DFT results

C19H12ClN3O (#2); r²SCAN+rVV10; hole eff. mass (2° from a) 1.2 m_0; hole effective mass perpendicular to the ac plane 4.7 m_0; hole mass 9° off the ab-plane normal 12 m_0
ordered Cs0.5K0.375Na0.125Cl (#166); r²SCAN+rVV10; m* of holes parallel to the (001) plane 6.9 m_0; m*_h,∥c 5.1 m_0
Ga2GeS4 (#66); DFT (r2SCAN); m*_h,∥c 0.27 m_0; m_h* along b 1.1 m_0; effective hole mass parallel to a 2.1 m_0
C4H3Br3N2 (#2); r²SCAN+rVV10; hole mass m_h at 20 degrees from [110] 2.9 m_0; hole mass m_h at 22 degrees from [1−10] 4.8 m_0